First-principles data

LaPd4In3 in R-3m | DFT (r2SCAN) | perceptual lightness L*: 78 | a* (CIELAB colour): 8 | CIELAB b* (+ yellow, − blue): 15 | colour coordinate C* (CIELAB): 17